Calculated properties

La2ZnGa in Fm-3m was studied in r2SCAN, where its imaginary part of the interband dielectric function at 3 eV equals 10 and its imaginary part of the interband dielectric function at 5 eV equals 6.9.

Within r2SCAN, Al7Ag2YLa2 in R-3m, rhombohedral is found to have a La 5d partial density of states at the Fermi level per eV per La atom of 0.64, a La 4f partial density of states at the Fermi level per eV per La atom of 0.055, an Y 4d partial density of states at the Fermi level per eV per Y atom of 0.59, an Ag 4d partial density of states at the Fermi level per eV per Ag atom of 0.034 and an Al 3p partial density of states at the Fermi level per eV per Al atom of 0.21.

LuYO4 in Cm, monoclinic was studied in DD-RSH-CAM with spin-orbit coupling, where its calculated bandgap difference (lowest direct − fundamental, DD-RSH-CAM) equals 0.17 eV.

A (110)-oriented surface of HgAg2SiS4 in Pmn21, orthorhombic (Hg termination above S, from the bulk band edges) was studied in HSE06, where its surface EA equals 4.33 eV.

Within r2SCAN, SnBeNa2S4 in I-4, tetragonal is found to have an E_f of -1.05 eV per atom.

A C dopant on a Zr site in non-crystalline ZrO2 was studied in HSE06 (remark: this method missed its lab check; a learned potential made the glass), where its standard deviation over sites of the vertical charge transition level above the VBM, charge -2 to -1 equals 0.24 eV.

ordered In0.25Ga0.75P in Pm, monoclinic (at 3 GPa) was studied in PBE0, where its frequency of the lowest Γ-point optical mode (negative values denote imaginary frequencies) equals 60.21 cm-1.

C vacancy in TmAl3C3 in P63/mmc (site 4f at 1/3 2/3 0.09, in the growth that favours it most) was studied in r2SCAN with HSE06 band edges (remark: further charges may be stable), where its defect formation energy at mid-gap equals 0.42 eV.

A (010)-oriented surface of La3Ge2Si in Pnma, orthorhombic was studied in r2SCAN (remark: on (010), next to La and Si, at a higher saddle than the lowest, with the bond at 1.45 Å), where its ETS for N2 dissociation in r2SCAN equals -0.13 eV.

Ca8Sb5As in I-4 was studied in r2SCAN+rVV10 (remark: metallic, and in good metals electrons carry most of the heat), where its B/G equals 2.09, its compressional wave velocity equals 4.18 km/s, its transverse speed of sound equals 2.26 km/s, its average speed of sound equals 2.52 km/s, its θD equals 244 K and its κL,min equals 0.51 W/mK.

A (10-17)-oriented surface of PbNiB2O6 in R-3, rhombohedral was studied in r2SCAN, where its surface energy σ equals 0.97 J m-2.

CaLaIr4Si4 in P4/mmm was studied in r2SCAN, where its shear modulus μ equals 103 GPa, its Young's modulus equals 253 GPa, its Poisson's ratio equals 0.23, its calculated density equals 10.3 g cm⁻³, its bulk modulus equals 149 GPa and its A^U equals 0.29.

kilchoanite (tricalcium disilicate) was studied in r2SCAN, where its E_f equals -3.31 eV per atom. When Ca3Si2O7 (rankinite, P21/c) is measured, the formation enthalpy is -3949 kJ/mol (298.15 K).

Zr2Co2Ir2ZnIn in P-4m2 was studied in r2SCAN, where its highest spin moment in any atom-centred sphere equals 1.46 μ_B, its average spin splitting in the highest 1 eV of occupied states equals 0.053 eV, its mean spin-splitting energy over the first 1 eV of the unoccupied bands equals 0.11 eV, its highest degree of spin polarisation of an electric current equals 7 % and its energy by which the best altermagnetic configuration is favored over the best non-altermagnetic one equals 1.6 meV per magnetic atom.

Within PBE0, the complex formed by an Al dopant on a Hf site and a Sc dopant on a Hf site in ordered Hf0.5Zr0.5O2 in Pc, monoclinic (chemically ordered alloy) is found to have a binding energy (Al(Hf) (q = -1) + Sc(Hf) (q = -1) → (Al(Hf)-Sc(Hf)) (q = -2), positive if bound) of -0.08 eV.

Within r2SCAN, Sn4Ag2Sr3 in C2/m, monoclinic is found to have a reflectance at a wavelength of 450 nm of 45 %, a reflectance at a wavelength of 550 nm of 48 %, a reflectance at a wavelength of 633 nm of 41 % and a reflectance at a wavelength of 650 nm of 41 %.